Calculated properties

monoclinic Li2PaTe3 (C2/m) / HSE06 / computed electronic band gap: 1.93 eV
orthorhombic LiBaAgS2 (Cmme) / r2SCAN / splitting of the top two valence bands: 0.71 eV